{"formula": "NbGe2(22-43)", "sg": "P6222", "xc": "DFT-r2SCAN", "vacuum work function [eV]": 4.38}
{"formula": "Ir3Si2(10-10)", "sg": "P-3m1", "case": "a half layer of Ir termination above IrSi", "xc": "DFT-r2SCAN", "vacuum work function [eV]": 4.86}
{"formula": "Mn3FeB4(001)", "sg": "Pm", "case": "Mn termination above B, B and Fe", "xc": "DFT-r2SCAN", "vacuum work function [eV]": 3.52}
{"formula": "TiRu6Al5(010)", "sg": "Cmmm", "case": "film thickness 12.7 Å", "xc": "DFT-r2SCAN", "vacuum work function [eV]": 4.72}
{"formula": "Co3Si(001)", "sg": "Cmcm", "xc": "DFT-r2SCAN", "vacuum work function [eV]": 4.84}
{"formula": "TiRhSi(012)", "sg": "Pnma", "xc": "DFT-r2SCAN", "vacuum work function [eV]": 4.16}
{"formula": "AuGa(100)", "sg": "Pnma", "case": "Ga termination above 2 Au", "xc": "DFT-r2SCAN", "vacuum work function [eV]": 4.49}
{"formula": "Ta2NbB2(061)", "sg": "Cmmm", "xc": "DFT-r2SCAN", "vacuum work function [eV]": 4.21}
{"formula": "Zr4N5(001)", "sg": "C2/m", "case": "film thickness 6.8 Å", "xc": "DFT-r2SCAN", "vacuum work function [eV]": 3.57}
{"formula": "NdCuGe2(131)", "sg": "Cmcm", "case": "Cu termination above Ge", "xc": "DFT-r2SCAN", "vacuum work function [eV]": 3.98}
{"formula": "ScTi2N3(103)", "sg": "Immm", "xc": "DFT-r2SCAN", "vacuum work function [eV]": 2.46}
{"formula": "CuMgAsO4(101)", "sg": "Cmcm", "xc": "DFT-r2SCAN", "vacuum work function [eV]": 4.95}
{"formula": "Ta2Mo3(0001)", "sg": "R-3m", "case": "film thickness 4.6 Å", "xc": "AM05", "vacuum work function [eV]": 3.16}
{"formula": "La3Pt2Si2N3(101)", "sg": "I4/mmm", "case": "Pt termination above Si", "xc": "DFT-r2SCAN", "vacuum work function [eV]": 3.46}
{"formula": "Sc5Pd4Zn(110)", "sg": "P4/mmm", "case": "film thickness 9.2 Å", "xc": "DFT-r2SCAN", "vacuum work function [eV]": 3.62}
{"formula": "Mn2Sb3Te(001)", "sg": "Pm", "case": "Sb termination above Mn", "xc": "DFT-r2SCAN", "vacuum work function [eV]": 4.76}